First-principles data

Mg2FePt5 (space group Pbam); DFT (r2SCAN); sizes of spin moments (with spin-orbit coupling, Fe): 3.46 μB
V2MoIr (space group P4/mmm); DFT (r2SCAN); sizes of spin moments (with spin-orbit coupling, V): 0.54 μB; sizes of spin moments (with spin-orbit coupling, Mo): 0.32 μB; net spin moment (with spin-orbit coupling): 0.78 μB per formula unit
CrTa2O6 (space group C2/m); r²SCAN+U; sizes of spin moments (with spin-orbit coupling, Cr): 3.12 μB
PaNp2O6 (space group Immm); DFT (r2SCAN); sizes of spin moments (with spin-orbit coupling, Np): 2.84 μB
KPbCr2F9 (space group Pnma); r²SCAN+U; sizes of spin moments (with spin-orbit coupling, Cr): 2.38 μB
K2NpSe3 (space group C2/m); r²SCAN+rVV10; sizes of spin moments (with spin-orbit coupling, Np): 2.90 μB
TlCaCo2Cl8 (space group P-1); r²SCAN+U+rVV10; sizes of spin moments (with spin-orbit coupling, Co): 2.68 μB
Hg-1212 (Ba2CaCu2HgO6); DFT (r2SCAN); sizes of spin moments (with spin-orbit coupling, Cu): 0.47 μB
TlNiIO6 (space group P312); DFT (r2SCAN); sizes of spin moments (with spin-orbit coupling, Ni): 1.62 μB
AgPdTeO6 (space group P-31c); DFT (r2SCAN); sizes of spin moments (with spin-orbit coupling, Ag): 0.44 μB; net spin moment (with spin-orbit coupling): 0.99 μB per formula unit
LiTlNpCl6 (space group P-31c); r²SCAN+U; sizes of spin moments (with spin-orbit coupling, Np): 2.73 μB; net spin moment (with spin-orbit coupling): 2.87 μB per formula unit
RaPtCm2O5 (space group P4/mbm); DFT (r2SCAN); sizes of spin moments (with spin-orbit coupling, Cm): 6.16 μB